Computed values

Crystal; Space group; Theory; Powder-averaged static d [pm/V]; Largest static d for like polarisations [pm/V]
trigonal Rb2W3O12Te; P31c, no. 159; r²SCAN, static, by perturbation theory; 6.87; 9.30